| Formula | Space group | Functional | Result |
|---|---|---|---|
| PtMn3 | P-4m2 | r2SCAN meta-GGA | n(Mn 3d) per atom summed over filled states 5.5; band center ε_3d − EF of occupied Mn states -3.42 eV; n(Pt 5d) per atom summed over filled states 9.1; band center ε_5d − EF of occupied Pt states -3.97 eV |
| InScY2N | P4/mmm | r2SCAN meta-GGA | n(In 5p) per atom summed over filled states 2.6; band center ε_5p − EF of occupied In states -1.95 eV; n(N 2p) per atom summed over filled states 4.2; band center ε_2p − EF of occupied N states -4.16 eV |
| C6H3Ag2ClO4S | P21/c | r2SCAN+rVV10 | n(Ag 4d) per atom summed over filled states 9.9; occupied Ag 4d band centre relative to the VBM -2.29 eV; n(H 1s) per atom summed over filled states 0.7; occupied H 1s band centre relative to the VBM -6.41 eV; n(C 2p) per atom summed over filled states 2.6; occupied C 2p band centre relative to the VBM -5.37 eV |
| ZnCu3Mg2 | R-3m | r2SCAN meta-GGA | n(Cu 3d) per atom summed over filled states 9.8; band center ε_3d − EF of occupied Cu states -3.19 eV; n(Zn 3d) per atom summed over filled states 10; band center ε_3d − EF of occupied Zn states -7.57 eV |
| RuMnGe4 | I4/mcm | r2SCAN meta-GGA | n(Ge 4p) per atom summed over filled states 2.7; band center ε_4p − EF of occupied Ge states -4.05 eV |
| RuCoMg2La6 | Fm-3m | r2SCAN meta-GGA | n(La 5d) per atom summed over filled states 2.3; band center ε_5d − EF of occupied La states -1.59 eV; n(La 4f) per atom summed over filled states 0.2; band center ε_4f − EF of occupied La states -1.55 eV; n(Co 3d) per atom summed over filled states 7.9; band center ε_3d − EF of occupied Co states -2.17 eV |
| TiNaCsTe3 | C2/c | r2SCAN+rVV10 | n(Te 5p) per atom summed over filled states 4.8; occupied Te 5p band centre relative to the VBM -2.03 eV |
| TaTiS3 | P21/m | r2SCAN meta-GGA | n(Ti 3d) per atom summed over filled states 2.8; band center ε_3d − EF of occupied Ti states -3.01 eV; n(Ta 5d) per atom summed over filled states 4.0; n(S 3p) per atom summed over filled states 4.5; band center ε_3p − EF of occupied S states -4.57 eV |
| C7H11NO8Sr | P-1 | r2SCAN+rVV10 | n(C 2p) per atom summed over filled states 2.5; occupied C 2p band centre relative to the VBM -4.71 eV; n(O 2p) per atom summed over filled states 4.9; occupied O 2p band centre relative to the VBM -2.86 eV; n(N 2p) per atom summed over filled states 3.6; occupied N 2p band centre relative to the VBM -3.53 eV |
| Sn3ZnNi4La2 | P-4m2 | r2SCAN meta-GGA | n(La 5d) per atom summed over filled states 2.3; band center ε_5d − EF of occupied La states -2.37 eV; n(La 4f) per atom summed over filled states 0.2; band center ε_4f − EF of occupied La states -1.62 eV; n(Ni 3d) per atom summed over filled states 8.9; band center ε_3d − EF of occupied Ni states -1.66 eV |
| PaNaKI6 | P-31c | r2SCAN+rVV10 | n(K 3p) per atom summed over filled states 6.0; occupied K 3p band centre relative to the VBM -14.07 eV; n(Pa 6d) per atom summed over filled states 2.4; n(Pa 5f) per atom summed over filled states 1.8; occupied Pa 5f band centre relative to the VBM -0.92 eV; n(I 5p) per atom summed over filled states 5.3 |
| YbRh3B2 | P6/mmm | r2SCAN meta-GGA | n(Yb 5d) per atom summed over filled states 1.7; band center ε_5d − EF of occupied Yb states -3.73 eV; n(Yb 4f) per atom summed over filled states 13.6; band center ε_4f − EF of occupied Yb states -0.52 eV; n(Rh 4d) per atom summed over filled states 8.2; band center ε_4d − EF of occupied Rh states -3.48 eV |
| RbTlHfSe3 | P21/m | r2SCAN+rVV10 | n(Se 4p) per atom summed over filled states 4.7; occupied Se 4p band centre relative to the VBM -2.33 eV |
| CrMoW2 | P4/mmm | r2SCAN meta-GGA | n(W 5d) per atom summed over filled states 4.8; band center ε_5d − EF of occupied W states -3.06 eV; n(Mo 4d) per atom summed over filled states 5.3; band center ε_4d − EF of occupied Mo states -3.02 eV; n(Cr 3d) per atom summed over filled states 5.2; band center ε_3d − EF of occupied Cr states -2.27 eV |
| ZnNa2F5 | Immm | r2SCAN meta-GGA | n(Zn 3d) per atom summed over filled states 9.7; band center ε_3d − EF of occupied Zn states -4.70 eV; n(F 2p) per atom summed over filled states 5.7; band center ε_2p − EF of occupied F states -2.02 eV |
| Co2YB2C | I4/mmm | r2SCAN meta-GGA | n(Y 4d) per atom summed over filled states 1.9; band center ε_4d − EF of occupied Y states -3.71 eV; n(Co 3d) per atom summed over filled states 7.8; band center ε_3d − EF of occupied Co states -2.10 eV; n(B 2p) per atom summed over filled states 2.6; band center ε_2p − EF of occupied B states -4.39 eV |
| UInCl6 | R-3 | r2SCAN+U | n(In 5s) per atom summed over filled states 1.9; occupied In 5s band centre relative to the VBM -1.63 eV; n(In 5p) per atom summed over filled states 0.7; n(U 6d) per atom summed over filled states 2.4; n(U 5f) per atom summed over filled states 2.6; occupied U 5f band centre relative to the VBM -1.58 eV |
| SrP3 | C2/m | r2SCAN meta-GGA | n(P 3p) per atom summed over filled states 3.7; band center ε_3p − EF of occupied P states -4.25 eV |
| HgLuRbTe3 | Cmcm | r2SCAN+rVV10 | n(Rb 4p) per atom summed over filled states 6.0; occupied Rb 4p band centre relative to the VBM -11.52 eV; n(Lu 5d) per atom summed over filled states 1.9; n(Lu 4f) per atom summed over filled states 14; occupied Lu 4f band centre relative to the VBM -5.38 eV; n(Hg 5d) per atom summed over filled states 9.9 |
| MnFe3P4O16 | Pmn21 | r2SCAN+U | n(O 2p) per atom summed over filled states 5.1; occupied O 2p band centre relative to the VBM -3.21 eV |
| RuTa3N | Cmcm | r2SCAN meta-GGA | n(Ta 5d) per atom summed over filled states 3.7; band center ε_5d − EF of occupied Ta states -3.11 eV; n(Ru 4d) per atom summed over filled states 7.3; band center ε_4d − EF of occupied Ru states -3.13 eV; n(N 2p) per atom summed over filled states 4.1; band center ε_2p − EF of occupied N states -6.79 eV |
| Ru3Zr2Yb | P4/mmm | r2SCAN meta-GGA | n(Ru 4d) per atom summed over filled states 7.4; band center ε_4d − EF of occupied Ru states -2.10 eV |
| BiSnPd2La | P4/nmm | r2SCAN meta-GGA | n(Bi 6p) per atom summed over filled states 3.4; band center ε_6p − EF of occupied Bi states -3.22 eV |
| CaBiB2O6 | R-3 | r2SCAN meta-GGA | n(O 2p) per atom summed over filled states 5.0; occupied O 2p band centre relative to the VBM -3.56 eV |